GeS2 (Cmc2_1, no. 36) was studied in rVV10, where its conventional cell volume (12 atoms) equals 244.9 Å³ and its volume per atom equals 20.41 Å³.
InSr4Zn2 (R-3m, no. 166) was studied in r2SCAN, where its volume of the conventional unit cell (hexagonal axes, Z = 3) equals 733.5 Å³.
Mg2AsI (R3m) was studied in r2SCAN, where its conventional cell volume (hexagonal axes) equals 383.6 Å³ and its number of atoms in the cell equals 12.
S3Sr2Zn (Pnma, no. 62) was studied in PBE, where its cell volume V equals 576.9 Å³ and its number of atoms in the cell equals 24.
Ba2O6TaTi (Immm, no. 71) was studied in r2SCAN+U, where its unit cell volume equals 271.2 Å³, its number of formula units Z equals 2 and its volume per atom equals 13.56 Å³.
Within SOGGA11, Ga2YZn2 (Fmmm, no. 69) is found to have a unit cell volume of 390.1 Å³, a number of formula units Z of 4 and a volume per atom of 19.50 Å³.
Within PET-OMat-S (machine-learned potential), fcc In is found to have a unit cell volume (4 atoms) of 110.1 Å³.
AuO6Yb3 (P-1, no. 2) was studied in r2SCAN, where its unit cell volume (10 atoms) equals 129.8 Å³ and its volume per atom equals 12.98 Å³.
Within HSE06, CdTe5Zn4 (I-4, no. 82) is found to have a unit-cell volume of 603.2 Å³ and a number of formula units Z of 2.
Rb2AuI (P-6m2) was studied in PBE, where its cell volume equals 244.4 Å³, its number of atoms in the cell equals 4 and its volume per atom equals 61.10 Å³.
Within r2SCAN, P2Ru2Th (P4/nmm, no. 129) is found to have a conventional cell volume (Z = 2) of 165.6 Å³.
Within r2SCANh, O16ScSn7 (Immm, no. 71) is found to have a unit cell volume of 578.4 Å³ and a number of atoms in the cell of 48.